r2SCAN with HSE06 band edges predicts that the point defect N_O in hexagonal perovskite BaNiO3 has a zero phonon line (hole capture at charge -1) of 2.55 eV, a relaxation energy (hole capture at charge -1) of 0.55 eV, a mean phonon energy (hole capture at charge -1) of 46 meV, a lower bound on the Huang Rhys factor (hole capture at charge -1) of 11.9, a classical barrier to nonradiative capture (hole capture at charge -1) of 1.83 eV and an emission peak if radiative (hole capture at charge -1) of 2.00 eV.
r2SCAN+rVV10 predicts that LiBr·2H2O in P21/c has an electron effective mass of 0.44 electron masses.
r²SCAN gives BaCa2Au9 in R-3m a quadrupole coupling size (Ca) of 0.141 MHz and a highest NQR line (Ca) of 0.030 MHz.
r²SCAN predicts that MnRhPdAl in I-4m2 has an interband ε2 (3 eV) of 13 and an interband ε2 (5 eV) of 6.5.